Computed values

crystal; symmetry; theory; permittivity at 633 nm (ε1); permittivity at 633 nm (ε2)
tetragonal YPt₇Si₂; I4/mmm, tetragonal; r²SCAN; 2.6; 25
tetragonal ZrNbW₆; P4/mmm, tetragonal; r²SCAN; -3.9; 22
Y3Mg3PdAg2; P-62m; r²SCAN; -11; 15
cubic TiCoIrGa; F4̄3m, cubic; r²SCAN; 15; 14
orthorhombic HfPS; Immm, orthorhombic; r²SCAN; 13; 4.1
tetragonal Y₂Rh₅Sb₂; P4/mmm, tetragonal; r²SCAN; -3.2; 22
rhombohedral Ni₃In₂Se₂; R3̄m, rhombohedral; r²SCAN; 5.1; 14
CaPd2As2; P4/mmm; r²SCAN; -1.0; 12
Ag4Au4Al; I4/mmm; r²SCAN; -18; 5.3
tetragonal ZrTiIr₂; P4/mmm, tetragonal; r²SCAN; 13; 29
orthorhombic Sc₄In₃Ge; Pmm2, orthorhombic; r²SCAN; 5.3; 14